Simulation summary

With PBEsol+DMFT, we obtain for rhombohedral MoGeO2 in R-3m, #166 an electronic specific-heat coefficient γ of 3.276 mJ/(mol K²).

Calculations on tetragonal Sc12AgAl3 in P4/mmm, #123 with r²SCAN yield an energy above the hull (EAH) of 56 meV per atom, an E_coh per atom of 4.08 eV atom⁻¹, a D(E_F) of 0.91 per eV per atom, a band-structure Sommerfeld coefficient γ_band of 34.2 mJ/(mol K²) and a theoretical density of 3.45 g/cm3.

Calculations on La2GaGe2 in C2/m with r²SCAN yield an energy above the hull (EAH) of 17 meV per atom, an E_coh per atom of 4.57 eV atom⁻¹, a D(E_F) of 0.25 per eV per atom, a band-structure Sommerfeld coefficient γ_band of 2.90 mJ/(mol K²) and a theoretical density of 6.47 g/cm3.

With r2SCAN+rVV10, we obtain for monoclinic AgSb4 in P2_1/c, #14 an energy above the hull (EAH) of 95 meV per atom, an E_coh per atom of 2.77 eV atom⁻¹, a D(E_F) of 0.33 per eV per atom, a band-structure Sommerfeld coefficient γ_band of 3.85 mJ/(mol K²), a theoretical density of 6.73 g/cm3 and a SOC-corrected formation energy of 0.095 eV atom⁻¹.

Calculations on orthorhombic Ca2Zn3Al5 in Ibam, #72 with r²SCAN yield an energy above the hull (EAH) of 18 meV per atom, an E_coh per atom of 2.96 eV atom⁻¹, a D(E_F) of 0.30 per eV per atom, a band-structure Sommerfeld coefficient γ_band of 7.1 mJ/(mol K²) and a theoretical density of 3.51 g/cm3.

Calculations on orthorhombic EuRhIn2 in Cmcm, #63 with r²SCAN yield an energy above the hull (EAH) of 0.0 meV per atom, an E_coh per atom of 3.76 eV atom⁻¹, a D(E_F) of 0.71 per eV per atom, a band-structure Sommerfeld coefficient γ_band of 6.68 mJ/(mol K²) and a theoretical density of 8.80 g/cm3.

Calculations on cubic ordered Ba0.5Sr0.5NbO3 in Fm-3m, #225 with PBEsol+DMFT yield an electronic specific-heat coefficient γ of 4.165 mJ/(mol K²).

Calculations on MgTa2Ti in P4/mmm with PBEsol+DMFT yield an electronic specific-heat coefficient γ of 10.384 mJ/(mol K²).

Calculations on monoclinic Ti2Au8Zn in C2/m, #12 with r²SCAN yield an energy above the hull (EAH) of 59 meV per atom, an E_coh per atom of 3.74 eV atom⁻¹, a D(E_F) of 0.43 per eV per atom, a band-structure Sommerfeld coefficient γ_band of 11.1 mJ/(mol K²), a theoretical density of 15.33 g/cm3 and a SOC-corrected formation energy of -0.285 eV atom⁻¹.

Calculations on monoclinic Ca3GdTi4O12 in Pm, #6 with r2SCAN+U yield an energy above the hull (EAH) of 0.0 meV per atom, a D(E_F) of 0.16 per eV per atom, a band-structure Sommerfeld coefficient γ_band of 7.4 mJ/(mol K²) and a theoretical density of 4.85 g/cm3.

Calculations on orthorhombic MoP2 in Cmc2_1, #36 (uniaxial strain ε = -1.5% along [100]) with PBEsol+DMFT yield an electronic specific-heat coefficient γ of 1.371 mJ/(mol K²).

With r²SCAN, we obtain for Sn3P4 in P-43m a frequency of the lowest Γ-point optical mode (negative values denote imaginary frequencies) of 77.60 cm⁻¹, an average linear thermal expansion coefficient at room temperature of 5.504 ×10⁻⁶ K⁻¹, a Grüneisen coefficient at a temperature of 300 K of 0.536, a C_p(300 K) of 158.69 J/(mol K) and a S_298.15 of 217.42 J/(mol K).

Calculations on tetragonal LiTi2CoIr2Al2 in P-4m2, #115 with r²SCAN yield an energy above the hull (EAH) of 6 meV per atom, an E_coh per atom of 5.48 eV atom⁻¹, a D(E_F) of 0.59 per eV per atom, a band-structure Sommerfeld coefficient γ_band of 11.12 mJ/(mol K²), a theoretical density of 9.08 g/cm3 and a SOC-corrected formation energy of -0.835 eV atom⁻¹.

With r²SCAN, we obtain for tetragonal Sc2FeInC in P4/mmm, #123 an energy above the hull (EAH) of 50 meV per atom, an E_coh per atom of 5.04 eV atom⁻¹, a D(E_F) of 0.38 per eV per atom, a band-structure Sommerfeld coefficient γ_band of 4.55 mJ/(mol K²) and a theoretical density of 5.54 g/cm3.

Calculations on CoPd4Ga5 in P4/mmm (on the lattice of CoPd4Al5) with PBEsol+DMFT yield an electronic specific-heat coefficient γ of 15.34 mJ/(mol K²).

Calculations on La3Ni7Pd2 in R-3m with r²SCAN yield an energy above the hull (EAH) of 70 meV per atom, an E_coh per atom of 4.73 eV atom⁻¹, a D(E_F) of 0.73 per eV per atom, a band-structure Sommerfeld coefficient γ_band of 20.5 mJ/(mol K²) and a theoretical density of 9.04 g/cm3.

With PET-OMAD-S (machine-learned potential), we obtain for hexagonal AuAg in P-6m2, #187 a S_298.15 of 89.04 J/(mol K).

Calculations on cubic Mn2RuAs in F-43m, #216 with r²SCAN yield an energy above the hull (EAH) of 194 meV per atom, an E_coh per atom of 4.04 eV atom⁻¹, a D(E_F) of 0.65 per eV per atom, a band-structure Sommerfeld coefficient γ_band of 6.16 mJ/(mol K²) and a theoretical density of 8.59 g/cm3.

Calculations on trigonal TiNbAs2 in P-3m1, #164 with r²SCAN yield an energy above the hull (EAH) of 83 meV per atom, an E_coh per atom of 5.06 eV atom⁻¹, a D(E_F) of 0.46 per eV per atom, a band-structure Sommerfeld coefficient γ_band of 4.32 mJ/(mol K²) and a theoretical density of 6.79 g/cm3.

Calculations on hexagonal CaPt2B in P6_222, #180 with r²SCAN yield an energy above the hull (EAH) of 0.0 meV per atom, an E_coh per atom of 5.78 eV atom⁻¹, a D(E_F) of 0.41 per eV per atom, a band-structure Sommerfeld coefficient γ_band of 3.84 mJ/(mol K²), a theoretical density of 11.26 g/cm3 and a SOC-corrected formation energy of -0.840 eV atom⁻¹.

Calculations on monoclinic TiMo8(100) in C2/m, #12 (film thickness 12.0 Å) with PBEsol+DMFT yield an electronic specific-heat coefficient γ of 15.300 mJ/(mol K²).

With a learned potential, harmonic, at constant volume, on a structure that the potential relaxed and DFT didn't, we obtain for δ-AuSn in P63/mmc (element: Au) a constant-volume heat capacity C_V at 298 K (MLIP, harmonic approximation) of 48.8 J/(mol K). Experimentally, it has a heat capacity of 12.06 cal/(mol K) (298.15 K).

Calculations on orthorhombic CeTh3Bi4 in Cmmm, #65 with r2SCAN+rVV10 yield an energy above the hull (EAH) of 8 meV per atom, an E_coh per atom of 5.05 eV atom⁻¹, a D(E_F) of 0.71 per eV per atom, a band-structure Sommerfeld coefficient γ_band of 13.28 mJ/(mol K²) and a theoretical density of 10.2 g/cm3.

Calculations on Ba(PF6)F in P-1 with r²SCAN yield a heat capacity C_v at 50 K of 50.4 J/(mol K), a heat capacity C_v at 100 K of 84.6 J/(mol K), a heat capacity C_v at 200 K of 135.0 J/(mol K), a heat capacity C_v at 298 K of 167.4 J/(mol K), a heat capacity C_v at 600 K of 206.1 J/(mol K) and a heat capacity C_v at 1000 K of 216.9 J/(mol K).